r²SCAN predicts that Y4RhSe2S (space group P2/m) has an energy above the convex hull of 30 meV/atom, an E_coh of 5.52 eV per atom, a density of states at the Fermi level of 0.62 per eV per atom, a Sommerfeld parameter γ from the bare DOS at EF of 11.76 mJ/(mol K²) and a crystal density of 5.72 g/cm³.